[HISS] LiBaInCl6 [P312], (11-20) surface, 13.1 Å film: surface ionization energy = 8.70 eV